TaAg in Pm-3m by WC → conventional cell volume (Z = 1) 34.55 Å³
PtCoNi2Ge2 in No. 99 by DFT-r2SCAN → unit cell volume (6 atoms) 76.77 Å³, volume per atom 12.80 Å³
AuCu2 in No. 164 by rev-vdW-DF2 → unit-cell volume 41.86 Å³, number of atoms in the cell 3
RhSn12Ge2SbO32 in No. 69 by DFT-HSE06 → unit cell volume (Z = 4) 2220 Å³, volume per atom 11.56 Å³
Ti2CN4 in No. 164 by optB88-vdW → cell volume (Z = 1) 74.78 Å³
In2GaN3 in No. 164 by DFT-r2SCAN → volume of the unit cell (Z = 1) 69.53 Å³
Rh3Pd3Zn3InGa2 in No. 35 by optPBE-vdW → volume of the conventional unit cell (Z = 2) 358.5 Å³
CsIH6 in R-3m by DFT-PBEsol → unit cell volume (hexagonal axes) 435.3 Å³, number of formula units Z 3
Pb2Cu3O2(NO3)2(SeO3)2 in Cmc21 by r2SCAN+rVV10 → volume of the unit cell (Z = 4) 1339 Å³, volume per atom 14.55 Å³
BaCuZn2 in No. 160 by DFT-HSE06 → conventional cell volume (hexagonal axes) 294.3 Å³, number of formula units Z 3
Ag3CuZnBeSi2Se7S in No. 1 by DFT-r2SCAN → volume of the conventional unit cell 352.2 Å³, number of formula units Z 1, volume per atom 22.01 Å³
AlB7N8 in No. 42 by GFN1-xTB (tight binding) (remark: doubtful: it relaxed to a cell whose proportions differ from the given one's by over 8%) → unit cell volume (Z = 4) 662.6 Å³, volume per atom 10.35 Å³